C2 N1 O3 Ti6 (C2/m), neutral Ti vacancy (V(Ti)) (site 2 of 2), relative to the pure elements, supercell of 36 atoms by LDA (remark: doubtful: it includes the strain energy of another functional's geometry) -> defect formation energy 3.44 eV